DFT results

HSE06 gives C8H24Cl2N2O (space group C2/c) a calculated band gap of 6.91 eV. HSE06 gives Ca3Mn2N4 (space group #52) a calculated band gap of 1.33 eV.